| Compound | Functional | Interface energy per unit area [J/m2] |
|---|---|---|
| ScAl3/N-terminated diamond (110) interface | DFT-r2SCAN | 4.74 |